Calculated properties

Ti4Cr2Ge3C3 in C2/c, no. 15
functional: r²SCAN
magnetic moment per atom: 0.0 Bohr magnetons per atom

FeC4O4 in Ibam, no. 72, under uniaxial strain of +2% in the [100] direction, other dimensions fixed
functional: HSE
calculated Eg^dir: 3.105 eV

francium antimonide Fr3Sb in P63/mmc, no. 194
functional: r2SCAN+rVV10
DOS at the Fermi level: 0.071 per eV per atom

Na5Bi(P2O7)2 in P-1, no. 2
functional: r²SCAN
formation energy from the elements: -2.3 eV/atom

LaCr3(BO3)4 in R32, no. 155
functional: r2SCAN+U
La-projected mean phonon frequency: 129 cm-1
Cr-projected mean phonon frequency: 320 cm-1
B-projected mean phonon frequency: 892 cm-1
O-projected mean phonon frequency: 521 cm-1

silver mercury indium sulfide AgHg2InS4 in I-42m, no. 121, neutral Hg vacancy defect, 32-atom supercell
functional: r²SCAN
calculated widest DOS gap near the Fermi level EF: 0.572 eV
calculated energy gap between occupied and unoccupied states: 0.000 eV

intermetallic WRuCoNi in Pmmm, no. 47, ε_biax = +1% in the (001) plane
functional: r2SCAN+rVV10
calculated bandgap: 0.0 eV

hafnium palladium nitride Hf3PdN in Cmcm, no. 63
functional: r²SCAN
absorption cross section per particle volume (C_abs/V) for a small sphere immersed in water, 400 to 700 nm: 20 μm²/μm³
absorption cross section per particle volume (C_abs/V) for a small sphere immersed in water, 700 to 1350 nm: 5.1 μm²/μm³

PaRuAsH in P4/nmm, no. 129
functional: r²SCAN
(ρλ)_max (worst transport axis): 20.1 ×10⁻¹⁶ Ω m²

ScNaS2 in R-3m
functional: HSE
calculated Eg^dir: 3.699 eV

Rb2EuP4O12 in I-4, no. 82
functional: r2SCAN shifted to the HSE06 gap
E_onset (direct absorption, α = 1/μm): 4.39 eV
calculated absorption edge offset above Eg: 1.49 eV
E_onset (direct absorption, α = 10/μm): 4.47 eV
absorption coefficient at 589 nm from direct transitions: 0.00 per μm
theoretical maximum power conversion efficiency of a 0.5 μm thick solar cell from direct absorption: 0.3 %

Y2AlSi in Amm2
functional: r²SCAN
d(log moment)/d(log volume): -0.38
bulk modulus B: 78.4 GPa

Ba2UZnO6 in Fm-3m, neutral O vacancy, 40-atom cell
functional: GGA-PBEsol
cell spin magnetic moment: 2 μ_B

cobalt scandium iodide CoSc7I12 in R-3, no. 148, (11-20) facet, top layer I, then I, I and Sc
functional: r2SCAN+rVV10
isotropic part of the surface stress tensor (positive for tension): 0.0 N/m

intermetallic Zr6Co2Al in Immm, no. 71
functional: r²SCAN
(ρλ)_max (worst transport axis): 37.2 ×10⁻¹⁶ Ω m²

intermetallic Y3Mg2Cu7 in R-3m, no. 166
functional: r²SCAN
ε′(633 nm): -9.4
optical dielectric constant (imaginary part, 633 nm): 11